DFT results

We ran r²SCAN on V4NiPt5 in P4/mmm, No. 123 and found that its site moments (Ni) is 0.67 μB.

When Sr2YUO6 in P21/c is calculated with r²SCAN+U, the site moments (U) is 0.90 μB.